Gd6C2O3N (C2/m) by r²SCAN => magnetic moment per atom 0.0 μB per atom
C3H7FeN2O2S (P-1) by r²SCAN+rVV10 => magnetic moment per atom 0.0 μB per atom
CrAlSi (Fdd2) by r²SCAN => magnetic moment per atom 0.3 μB per atom
Co2PdPt3 (P4/mmm) by r²SCAN => magnetic moment per atom 0.9 μB per atom
D03 Fe3Ga, [001], [110] shear strain component = +6.75% by r²SCAN => magnetic moment per atom 1.9 μB per atom
TaI2Br5 (I4mm) by r²SCAN+rVV10 => magnetic moment per atom 0.1 μB per atom
TiPd2Zn2In (P-3m1) by r²SCAN => magnetic moment per atom 0.0 μB per atom
Ba2NiIr (R3m) by r²SCAN+rVV10 => magnetic moment per atom 0.2 μB per atom